First-principles data

Task: estimate the r2SCAN+rVV10 with HSE06 band edges result for P-4m2 CdZnTe2(100) [zincblende (110)] on R3c ZnSnO3(11-20).
Answer: valence band offset of CdZnTe2 with respect to ZnSnO3 2.57 eV and conduction band offset of CdZnTe2 with respect to ZnSnO3 0.95 eV

Task: estimate the r²SCAN result for Hf4Co4Si7 (I4/mmm).
Answer: DOS(EF) (with SOC) 0.34 per eV per atom and cohesive energy including spin-orbit coupling 5.75 eV atom⁻¹

Task: estimate the r²SCAN result for Ru2As3P (Pm).
Answer: shear elastic modulus 126 GPa, elastic modulus 303 GPa, lateral contraction ratio ν 0.20, theoretical density 7.78 g cm⁻³, bulk modulus −V(∂P/∂V) 168 GPa and universal anisotropy 0.46

Q: What does r²SCAN give for Y2UPu3N6 (C2/m)?
A: The electron DOS effective mass is 4.5 m_0, the effective density of states in the conduction band at 300 K is 2.4e+20 per cm³, the energy separation to the next conduction band of the same spin is 0.01 eV, the hole effective mass mp* is 12 m_0, the valence-band density-of-states effective mass is 8.6 m_0 and the NV (300 K) is 6.3e+20 per cm³.

Task: estimate the r²SCAN result for the (110) surface of Nb3Si (I-4).
Answer: vacuum work function 3.71 eV

Task: estimate the HSE06 + spin-orbit coupling result for the interface of AlSb with HgZnTe (18.75% Hg) (substrate: AlSb(110)).
Answer: valence band offset of AlSb with respect to Hg0.1875Zn0.8125Te 0.211 eV, theoretical band gap Eg of AlSb 1.543 eV and theoretical band gap Eg of Hg0.1875Zn0.8125Te 1.444 eV

Q: What does HSE give for Li2Zn(CO3)2 (R-3)?
A: The theoretical Eg (direct) is 6.60 eV and the theoretical band gap in the presence of spin-orbit coupling is 5.75 eV.

Q: What does r2SCAN+rVV10 give for P2_1 Te2O5(100) grown on Pnma Sn2S3(001)?
A: The work of separation (WoS) is 0.801 J/m^2, the smallest cross-interface atomic separation is 1.68 Å and the interfacial dipole shift is 1.81 eV.

Task: estimate the r²SCAN result for Ag2Zn2Ga7 (C2/c).
Answer: average Bader volume per Ag atom 19.8 Å3, average Bader volume per Zn atom 15.0 Å3 and average Bader volume per Ga atom 18.5 Å3

Q: What does r²SCAN give for Ir3S8 (R-3)?
A: The iridium 5d occupation number per atom is 7.5, the EF-referenced center of mass of the occupied Ir 5d partial DOS is -4.27 eV, the sulfur 3p occupation number per atom is 4.2 and the EF-referenced center of mass of the occupied S 3p partial DOS is -5.31 eV.

Task: estimate the r²SCAN result for Zn2MnPd2O8 (C2/m) (at 300 K).
Answer: lattice contribution to the thermal conductivity 12 W m-1 K-1, lattice contribution to thermal conductivity in the isotopically pure limit 12 W m-1 K-1, polycrystalline lattice thermal conductivity (100 nm grain size) 6.2 W m-1 K-1, lattice thermal diffusivity 4.2 mm²/s, CV per unit volume 2.82 MJ/(m³ K) and anharmonic phonon linewidth as a percentage of phonon frequency (weighted by heat capacity) 1.8

Task: estimate the r²SCAN result for Zr3TiO8 (100) (I-42m).
Answer: surface formation energy 1.51 J/m^2

Task: estimate the HSE result for Ni at the Mg position (Ni_Mg) in MgCdTe2 (P3m1).
Answer: charge-state transition level (-/0) referenced to the VBM 1.38 eV and charge-state transition level (-/0) under the CBM 0.85 eV

Task: estimate the r²SCAN result for Sr3Ir4Ge4 (Immm).
Answer: average volume per atom 21.0 Å3/atom

Q: What does r²SCAN give for YIrAs (P-62m)?
A: The E_form is -1.09 eV atom⁻¹.

Task: estimate the r²SCAN result for CaNi5Sb3 (Cmcm).
Answer: E_form -0.33 eV atom⁻¹

Q: What does r²SCAN give for GdAu2Si2 (I4/mmm)?
A: The shear elastic modulus is 52.5 GPa, the elastic modulus is 138 GPa, the lateral contraction ratio ν is 0.32, the theoretical density is 10.9 g cm⁻³, the bulk modulus −V(∂P/∂V) is 124 GPa and the universal anisotropy is 0.55.

Task: estimate the r²SCAN result for MgAg3Al2 (P6_3/mmc).
Answer: bulk elastic modulus 82 GPa

Task: estimate the r²SCAN result for Ca3BCNCl2 (Pnma) (T/K = 300).
Answer: median group speed of heat-carrying modes in the direction of best heat conduction 2.1 km/s and median τph (heat carriers, highest-κ direction) 3.8 ps

Q: What does r2SCAN+rVV10 give for I-42d AgGaSe2(101) grown on Ibam SiSe2(010)?
A: The work of separation (WoS) is 0.33 J/m^2, the smallest cross-interface atomic separation is 2.78 Å and the interfacial dipole shift is 0.60 eV.

Task: estimate the r²SCAN result for NbVSn (I4mm).
Answer: ratio of absorption cross-section to particle volume for a small sphere suspended in water at wavelengths of 400 to 700 nm 10 μm²/μm³ and ratio of absorption cross-section to particle volume for a small sphere suspended in water at wavelengths of 700 to 1350 nm 3.5 μm²/μm³

Q: What does r²SCAN give for Y4Rh3Zn (Pmmm)?
A: The product of resistivity and electron mean free path along the least favourable axis is 18.3 ×10⁻¹⁶ Ω m².

Q: What does r2SCAN+rVV10 give for Cu2Br3Cl (C2/m)?
A: The average volume per atom is 23.9 Å3/atom.

Task: estimate the HSE result for BaNiScTe3 (C2/m).
Answer: theoretical electronic band gap 0.37 eV